DFT results

DFT-r2SCAN run on La2 Rh3 Ru1 Si4 (P-4m2) finished: bulk elastic modulus = 134 GPa
DFT-PBEsol run on Ta3 Ti2 (R-3m) finished: bulk elastic modulus = 170 GPa
DFT-r2SCAN run on Ni7 V2 (C2/m) finished: bulk elastic modulus = 238 GPa
r2SCAN+rVV10 run on scheelite-type KTcO₄ finished: bulk elastic modulus = 30 GPa